DFT results

Ru4RhPt (P-6m2); PET-MAD-S 1.6 (machine-learned potential); lowest optical phonon at the zone centre (negative if imaginary) 66.37 cm⁻¹
Ra₂AsI (R3̄m, no. 166); PET-MAD-S 1.6 (machine-learned potential); lowest optical phonon at the zone centre (negative if imaginary) 32.66 cm⁻¹
C48H20I4 (P-1); rVV10; lowest optical phonon at the zone centre (negative if imaginary) 19.57 cm⁻¹
ordered Ga₀.₆₂₅Al₀.₃₇₅Sb₀.₅As₀.₅ (Amm2, no. 38), uniaxially strained by +3% along [100], zero transverse strain; PET-OMat-S (machine-learned potential); lowest optical phonon at the zone centre (negative if imaginary) 51.14 cm⁻¹
SrYAl4 (F-43m); hybrid DFT (HSE06); lowest optical phonon at the zone centre (negative if imaginary) 143.0 cm⁻¹
ordered AgBTe₀.₅SSe₀.₅ (C2, no. 5), under biaxial strain of +2.4% in the (001) plane; DFT (PBEsol); lowest optical phonon at the zone centre (negative if imaginary) 32.00 cm⁻¹; mean electronic relative permittivity 9.741; long-wavelength refractive index (mean over directions) 3.121
AuRhWV (Pmmm, no. 47); DFT-LDA; lowest optical phonon at the zone centre (negative if imaginary) 88.51 cm⁻¹
CoWZrSi₂ (I4̄m2, no. 119); BEEF-vdW; lowest optical phonon at the zone centre (negative if imaginary) 111.8 cm⁻¹